Within r²SCAN, copper hafnium oxide (CuHf2O5) in P212121 is found to have a unit-cell volume (Z = 4) of 387.2 Å³.
Ca2CoO3 in P-3m1 was studied in r2SCAN+rVV10, where its unit-cell volume equals 71.44 Å³, its number of formula units Z equals 1 and its volume per atom equals 11.91 Å³.
CsSbO3 in Fd-3m was studied in r²SCAN, where its unit-cell volume equals 1278 Å³, its number of formula units Z equals 16 and its volume per atom equals 15.98 Å³.
Within GGA-PBEsol, AsGa2AlN4 in P-4m2 is found to have a unit-cell volume of 96.92 Å³ and a number of formula units Z of 1.